Simulation summary

With r2SCAN meta-GGA, we obtain for trigonal In2UO6 [#150] a magnetic moment of 0.00 μB per atom. With PET-OMAD-S (machine-learned potential), we obtain for trigonal HgCdS2 [#156] an elastic constant C44 of 12.39 GPa, a Poisson's ratio (Hill average) of 0.385, a longitudinal speed of sound in a polycrystal of 3.554 km/s, a transverse speed of sound in a polycrystal of 1.538 km/s and an elastic Debye temperature of 176.8 K. With OFR2, we obtain for tetragonal NpBr4 [#141] (under biaxial strain of +2.25% in the (100) plane) a largest spin moment on one atom of 3.185 μB. Calculations on tetragonal LaYAgCu [#99] with HSE06 hybrid DFT (remark: doubtful: it includes the strain energy of another functional's geometry) yield a formation energy of -0.25 eV per atom.